Simulation summary

Within vdW-DF3-opt2, trigonal AlGa3O4F4 (space group P3m1) is found to have an atomic volume of 11.6 Å³ per atom.
LaAsTe (001) [Pnma] with a ZnS (110) [F-43m] overlayer, coincidence cell 2 was studied in r2SCAN+rVV10, where its ideal work of separation equals 0.597 J m-2, its closest atomic contact across the interface equals 2.62 angstrom and its interface dipole potential step ΔV equals 0.684 eV.
Within r2SCAN meta-GGA, Y2AmF8 (space group C2/m) is found to have a saturation magnetization of 0.55 T.
Al was studied in r2SCAN meta-GGA, where its magnetic moment equals 0.00 μB per atom.
Within r2SCAN+rVV10, monoclinic C10H18O4S2 (space group P21/c) is found to have an effective mass of holes at 3° to the c-axis of 2.8 mₑ, a hole effective mass along b of 13 mₑ and a hole effective mass at 3° from the normal to the bc plane of 28 mₑ.
cubic MgCoIrGa (space group F-43m) was studied in r2SCAN meta-GGA, where its plasma energy ħω_p equals 4.85 eV, its rms band velocity at the Fermi level equals 7.13 ×10⁵ m/s and its figure of merit ρ0λ equals 15.1 ×10⁻¹⁶ Ω m².
Within DD-RSH-CAM, the Ca_Na defect in hexagonal Na3As (space group P63/mmc) (4f position, fractional coordinates 1/3, 2/3, 0.58) (remark: further charges may be stable) is found to have a trap level Et − Ev (+/0) of 1.07 eV and a trap depth Ec − Et (+/0) of 0.00 eV.
monoclinic Cs2Li2ThTe4 (space group C2/m) (temp. 300 K) was studied in r2SCAN+rVV10, where its lattice contribution to the thermal conductivity parallel to a equals 1.1 W/m-K, its lattice thermal conductivity along the b axis equals 1.6 W/m-K and its κL along c equals 0.92 W/m-K.
monoclinic TiRhSn (space group Cm) was studied in HSE06 hybrid DFT, where its computed minimum direct energy gap equals 1.12 eV, its computed SOC-corrected band gap equals 0.72 eV and its computed smallest same-k valence-to-conduction gap with SOC equals 1.06 eV.
monoclinic W2O2Te3Se4Cl8 (space group Cc) was studied in r2SCAN+U+rVV10, where its magnetic moment equals 0.11 μB per atom.
monoclinic Pd3BiTe (space group P2/m) was studied in r2SCAN meta-GGA, where its avg. Bader vol. (Pd) equals 18.2 Å3, its avg. Bader vol. (Bi) equals 25.2 Å3 and its avg. Bader vol. (Te) equals 29.5 Å3.
Within r2SCAN meta-GGA, tetragonal TbRh2Si2 (space group I4/mmm) is found to have a real dielectric function ε1(633 nm) of -2.5 and an imaginary part of the relative permittivity at 633 nm of 17.
tetragonal MgMnIr2 (space group P4/mmm) was studied in r2SCAN meta-GGA, where its incompressibility equals 191 GPa.
Within r2SCAN meta-GGA, hexagonal Zr2Sb (space group P-62m) is found to have an absorption cross section per particle volume (C_abs/V) for a small sphere immersed in water, 400 to 700 nm of 18 μm²/μm³ and an absorption cross section per particle volume (C_abs/V) for a small sphere immersed in water, 700 to 1350 nm of 3.5 μm²/μm³.
rhombohedral SrSc2FeO6 (space group R-3) was studied in r2SCAN meta-GGA, where its unit-cell edge length a equals 5.637 angstrom and its lattice parameter c equals 14.00 angstrom.
monoclinic Lu2GeO5 (space group C2/c) was studied in r2SCAN meta-GGA, where its 46 component of the elastic stiffness tensor in Voigt notation equals 15.0 GPa.
The Os_In defect in melt-quenched amorphous In0.1429Ga0.1429Zn0.1429O0.5714 was studied in HSE06 hybrid DFT (remark: this method missed its lab check; a learned potential made the glass; often inside a band), where its standard deviation of the vertical +2 → +3 trap level above the valence band edge, taken over sites equals 0.45 eV, its standard deviation of the vertical +2 → +1 trap level above the valence band edge, taken over sites equals 0.16 eV and its standard deviation of the vertical -1 → 0 trap level above the valence band edge, taken over sites equals 0.31 eV.
Within r2SCAN meta-GGA, triclinic Na8GaAl4HSi6BO26F (space group P1) is found to have a signed distance to the hull of all other phases (positive above) of 24 meV per atom.
Within r2SCAN meta-GGA, the (10-13) surface of SrBe3O4 (space group P-62c) is found to have a surface energy of 1.38 J m-2.
Within Boltzmann equation in the hybrid HSE06, triclinic V4O5F7 (space group P1) (remark: without scattering by spins) is found to have a κ_lat anisotropy (most conductive over least conductive direction) at T = 300 K in HSE06 of 1.51, a smallest principal value of the lattice thermal conductivity tensor at 300 K (HSE06) of 3.47 W/m-K and an average κL at 300 K (HSE06, BTE) of 4.40 W/m-K.
orthorhombic VWNbC3 (space group Imm2) was studied in DFT-LDA, where its electronic density of states near the Fermi level (within about 0.2 eV) equals 0.518 states/eV per atom.
PtAlO2 (space group R-3m) was studied in r2SCAN meta-GGA, where its ε2 at 3 eV excluding the intraband (Drude) term equals 5.2 and its ε2 at 5 eV excluding the intraband (Drude) term equals 1.2.
tetragonal FeCoP (space group P4/nmm) was studied in r2SCAN meta-GGA, where its formation energy per atom equals -0.38 eV atom⁻¹.
Within DFT-LDA, hexagonal FrGaTe2 (space group P63/mmc) is found to have an incompressibility of 35 GPa.